Computed values

| compound | symmetry | case | theory | remark | result |
|---|---|---|---|---|---|
| MoLaB3 | P21/m, No. 11 | - | r2SCAN | - | volume per atom 12.2 Å^3/atom |
| yellow-phase CsSnI3 | Pnma | - | r2SCAN+rVV10 | - | rms displacement u_rms of Cs along [100] at T = 298 K 0.181 Å; rms displacement of Cs along the b axis at 298 K 0.172 Å; √⟨u_c²⟩ of Cs at 298 K 0.172 Å; rms displacement u_rms of Sn along [100] at T = 298 K 0.167 Å; rms displacement of Sn along the b axis at 298 K 0.153 Å; √⟨u_c²⟩ of Sn at 298 K 0.160 Å |
| Ga2KCsBr8 | R-3, No. 148 | - | r2SCAN+rVV10 | - | ΔE_hull 6 meV per atom; E_coh per atom 3.01 eV/atom; density 3.77 g/cm³ |
| InCrRh2 | I4/mmm, No. 139 | - | r2SCAN | - | E_form -0.32 eV/atom |
| Bi2CaF12 | P-1, No. 2 | - | r2SCAN+rVV10 | - | stiffness coefficient c24 -1.2 GPa; stiffness coefficient c25 -2.8 GPa; stiffness coefficient c26 1.2 GPa; stiffness coefficient c34 -2.5 GPa; stiffness coefficient c35 -0.7 GPa; stiffness coefficient c36 3.0 GPa |
| Ca3Ge2As4 | P21/c, No. 14 | p-type carriers | HSE06 | - | absolute Seebeck coefficient S(T = 900 K) at doping level N = 1e+18 cm⁻³ 576 μV/K; absolute Seebeck coefficient S(T = 900 K) at doping level N = 1e+19 cm⁻³ 385 μV/K; absolute Seebeck coefficient S(T = 900 K) at doping level N = 1e+20 cm⁻³ 204 μV/K; absolute Seebeck coefficient S(T = 900 K) at doping level N = 1e+21 cm⁻³ 93 μV/K |
| CuPbRbBr4 | P21/m, No. 11 | - | r2SCAN+rVV10 | - | EFG Vzz (Rb) -2.46 ×10²¹ V/m²; Rb quadrupolar asymmetry parameter ηQ 0.01; magnitude of e²qQ/h at the Rb site 7.94 MHz; highest nuclear quadrupole resonance frequency of rubidium 3.97 MHz; EFG Vzz (Pb) 14.4 ×10²¹ V/m²; Pb quadrupolar asymmetry parameter ηQ 0.83 |
| monoclinic HfO2 | - | Nb_Hf-Zr_Hf complex | r2SCAN | - | lowest calculated energy vs. the NN pair (charge +1, separation 4.54 Å) 0.01 eV |
| PdPt2Ca4 | R-3m, No. 166 | - | PET-OMat-S (machine-learned potential) | - | E_form -0.79 eV/atom |
| Mn4P7O24 | P-1, No. 2 | - | r2SCAN+U | - | stiffness coefficient c24 6.1 GPa; stiffness coefficient c25 -2.1 GPa; stiffness coefficient c26 12.3 GPa; stiffness coefficient c34 20.8 GPa; stiffness coefficient c35 12.5 GPa; stiffness coefficient c36 10.0 GPa |
| Au2Y2GeSi | P-6m2, No. 187 | - | r2SCAN | - | perceptual lightness L* 75; colour parameter a* 2; CIE b* 11; CIELAB chroma C* 11 |
| BiSr4SbN | Cmcm, No. 63 | - | r2SCAN+rVV10 | - | magnetic moment 0.03 μB per atom |
| AgPd8Si2 | Immm, No. 71 | - | r2SCAN | - | E_form -0.38 eV/atom |
| Mn3CaSiGe3O12 | R-3, No. 148 | - | PET-OMat-S (machine-learned potential) | not the ground state | incompressibility 188 GPa |
| ZnPb4S5 | I-4m2, No. 119 | - | PBEsol | - | lowest optical phonon frequency at Γ (imaginary shown as negative) -53.58 cm-1 |
| TlScK2I6 | R3, No. 146 | - | PET-OMat-S (machine-learned potential) | - | volume per atom 46.8 Å^3/atom |